With DFT-PBEsol, we obtain for tetragonal MoO4Sr in I41/amd (remark: doubtful: two programs disagree under PBEsol) a hole mass (harmonic mean over directions) of 9.143 m_e.

Calculations on triclinic PS2SeTeTl in P1 with PBEsol+D3(BJ) yield a hole mass (harmonic mean over directions) of 0.541 m_e.

Calculations on a two-dimensional crystal of orthorhombic BSe in Fmm2 (1 layer) with rVV10 yield a hole mass (harmonic mean over directions) of 0.216 m_e.

With mBJ, we obtain for coesite (O2Si) in C2/c (+2% biaxial strain in the (100) plane) a hole mass (harmonic mean over directions) of 3.889 m_e.

Calculations on tetragonal P4SnTl2Zn in I-42m with HSE12s yield a hole mass (harmonic mean over directions) of 0.109 m_e.

With DFT-r2SCAN, we obtain for triclinic HgMg3S2Se4Zn2 in P1 (remark: doubtful) a hole mass (harmonic mean over directions) of 0.446 m_e.

With DFT (LDA), we obtain for trigonal CLa2N2O2 in P-3m1 (remark: doubtful) a hole mass (harmonic mean over directions) of 1.779 m_e.

Calculations on anorpiment (As2S3) in P-1 (at 2 GPa) with PBEsol+D3(BJ) yield a hole mass (harmonic mean over directions) of 0.836 m_e.

With rVV10, we obtain for C6H12N2PdS4 in P-1 a hole mass (harmonic mean over directions) of 2.375 m_e.

With r2SCAN+D3(BJ)-ATM, we obtain for monoclinic LiNb3O8 in Cm (remark: doubtful) a hole mass (harmonic mean over directions) of 4.189 m_e.

With rev-vdW-DF2, we obtain for Tl2O in R-3m a hole mass (harmonic mean over directions) of 0.177 m_e.

With DFT-PBEsol, we obtain for tetragonal HgMgS2 in I-42d a hole mass (harmonic mean over directions) of 0.457 m_e, a shear modulus (Hill average) of 16.72 GPa, a Young's modulus (Hill average) of 45.81 GPa, an elastic constant C11 of 69.51 GPa and an elastic constant C12 of 51.73 GPa.

Calculations on B4PBiSb2 in R3m with rSCAN yield a hole mass (harmonic mean over directions) of 0.197 m_e.

Calculations on orthorhombic HgNa2S2Se2Si in Fmm2 with r2SCAN+SOC (remark: doubtful) yield a hole mass (harmonic mean over directions) of 1.028 m_e.

With SOGGA, we obtain for monoclinic B3InN4 in Cm (remark: doubtful) a hole mass (harmonic mean over directions) of 0.911 m_e.

With r2SCAN+D4, we obtain for monoclinic Bi4S3Te3 in Cm (+3% biaxial strain in the (0001) plane) a hole mass (harmonic mean over directions) of 1.724 m_e.